Calculated properties

Al₃Ba₅F₁₉ (I4/m)
functional: DFT (r2SCAN)
remark: has imaginary modes
min. phonon freq. (imag. as negative): -45 cm⁻¹
highest phonon frequency ω_max: 701 cm⁻¹
ω_LO,max at Γ: 701 cm⁻¹

Ba4SnS5 (I4)
functional: r²SCAN+rVV10
remark: has imaginary modes
min. phonon freq. (imag. as negative): -23 cm⁻¹
highest phonon frequency ω_max: 285 cm⁻¹
ω_LO,max at Γ: 285 cm⁻¹

ScAuS₂ (R3m)
functional: DFT (r2SCAN)
remark: has imaginary modes
min. phonon freq. (imag. as negative): -77 cm⁻¹
highest phonon frequency ω_max: 412 cm⁻¹
ω_LO,max at Γ: 412 cm⁻¹

FeMnNiO₄ (Imma)
functional: r²SCAN+U
remark: has imaginary modes
min. phonon freq. (imag. as negative): -226 cm⁻¹

SbF₃ (P4/nmm)
functional: r²SCAN+rVV10
remark: has imaginary modes
min. phonon freq. (imag. as negative): -116 cm⁻¹
highest phonon frequency ω_max: 637 cm⁻¹
ω_LO,max at Γ: 635 cm⁻¹

WZnO₃F₂ (Cmcm)
functional: DFT (r2SCAN)
remark: has imaginary modes
min. phonon freq. (imag. as negative): -32 cm⁻¹
highest phonon frequency ω_max: 1058 cm⁻¹
ω_LO,max at Γ: 1058 cm⁻¹

ZnBi₂O₄ (C2/m)
functional: r²SCAN+rVV10
remark: has imaginary modes
min. phonon freq. (imag. as negative): -8 cm⁻¹
highest phonon frequency ω_max: 592 cm⁻¹
ω_LO,max at Γ: 592 cm⁻¹

CoBaSbO₅ (C2/c)
functional: r²SCAN+U
remark: has imaginary modes
min. phonon freq. (imag. as negative): -15 cm⁻¹
highest phonon frequency ω_max: 801 cm⁻¹
ω_LO,max at Γ: 797 cm⁻¹

BaGeF₆ (R3̄m)
functional: DFT (r2SCAN)
remark: has imaginary modes
min. phonon freq. (imag. as negative): -35 cm⁻¹
highest phonon frequency ω_max: 657 cm⁻¹
ω_LO,max at Γ: 654 cm⁻¹

CoK₃F₆ (C2/m)
functional: r²SCAN+U
remark: has imaginary modes
min. phonon freq. (imag. as negative): -54 cm⁻¹
highest phonon frequency ω_max: 550 cm⁻¹
ω_LO,max at Γ: 550 cm⁻¹

TiGdNaO₄ (Pbcm)
functional: DFT (r2SCAN)
remark: has imaginary modes
min. phonon freq. (imag. as negative): -82 cm⁻¹
highest phonon frequency ω_max: 917 cm⁻¹
ω_LO,max at Γ: 912 cm⁻¹

chlorapatite (Ca₅P₃O₁₂Cl) (P6₃/m)
functional: DFT (r2SCAN)
remark: has imaginary modes
min. phonon freq. (imag. as negative): -17 cm⁻¹
highest phonon frequency ω_max: 1149 cm⁻¹

FeBi₂O₆ (P321)
functional: r²SCAN+U
remark: has imaginary modes
min. phonon freq. (imag. as negative): -126 cm⁻¹

post-perovskite Al₂O₃
functional: DFT (r2SCAN)
remark: has imaginary modes
min. phonon freq. (imag. as negative): -155 cm⁻¹
highest phonon frequency ω_max: 918 cm⁻¹
ω_LO,max at Γ: 918 cm⁻¹

ThCl₄ (I4₁/amd)
functional: r²SCAN+rVV10
remark: has imaginary modes
min. phonon freq. (imag. as negative): -14 cm⁻¹
highest phonon frequency ω_max: 320 cm⁻¹

Fe₂Na₄K₂O₅ (P4₂/mnm)
functional: r²SCAN+U
remark: has imaginary modes
min. phonon freq. (imag. as negative): -36 cm⁻¹
highest phonon frequency ω_max: 741 cm⁻¹
ω_LO,max at Γ: 738 cm⁻¹

GaLa₃ (Pm3̄m)
functional: DFT (r2SCAN)
remark: has imaginary modes
min. phonon freq. (imag. as negative): -16 cm⁻¹
highest phonon frequency ω_max: 112 cm⁻¹

Fe₂MgF₆ (Pnnm)
functional: r²SCAN+U
remark: has imaginary modes
min. phonon freq. (imag. as negative): -208 cm⁻¹
highest phonon frequency ω_max: 556 cm⁻¹
ω_LO,max at Γ: 556 cm⁻¹

SnMoF6 (C2/m)
functional: r²SCAN+U
remark: has imaginary modes
min. phonon freq. (imag. as negative): -83 cm⁻¹
highest phonon frequency ω_max: 621 cm⁻¹
ω_LO,max at Γ: 620 cm⁻¹

CuKF₅ (Immm)
functional: DFT (r2SCAN)
remark: has imaginary modes
min. phonon freq. (imag. as negative): -26 cm⁻¹
highest phonon frequency ω_max: 694 cm⁻¹
ω_LO,max at Γ: 688 cm⁻¹

CeTl₂Sb₂S₆ (C2/m)
functional: r²SCAN+rVV10
remark: has imaginary modes
min. phonon freq. (imag. as negative): -48 cm⁻¹
highest phonon frequency ω_max: 287 cm⁻¹
ω_LO,max at Γ: 286 cm⁻¹

InLaSe₂ (Amm2)
functional: r²SCAN+rVV10
remark: has imaginary modes
min. phonon freq. (imag. as negative): -20 cm⁻¹
highest phonon frequency ω_max: 217 cm⁻¹
ω_LO,max at Γ: 214 cm⁻¹

BiAg₃S₃ (R3c)
functional: DFT (r2SCAN)
remark: has imaginary modes
min. phonon freq. (imag. as negative): -9 cm⁻¹
highest phonon frequency ω_max: 312 cm⁻¹

TaGdO₄ (I4₁/a)
functional: DFT (r2SCAN)
remark: has imaginary modes
min. phonon freq. (imag. as negative): -16 cm⁻¹
highest phonon frequency ω_max: 836 cm⁻¹

trigonal BiF₃
functional: DFT (r2SCAN)
remark: has imaginary modes
min. phonon freq. (imag. as negative): -81 cm⁻¹
highest phonon frequency ω_max: 448 cm⁻¹

BiCa₂SrP (P4/mmm)
functional: r²SCAN+rVV10
remark: has imaginary modes
min. phonon freq. (imag. as negative): -84 cm⁻¹
highest phonon frequency ω_max: 382 cm⁻¹
ω_LO,max at Γ: 382 cm⁻¹

Cr₂In₃Cl₉ (P6₃/mmc)
functional: r²SCAN+U+rVV10
remark: has imaginary modes
min. phonon freq. (imag. as negative): -22 cm⁻¹
highest phonon frequency ω_max: 377 cm⁻¹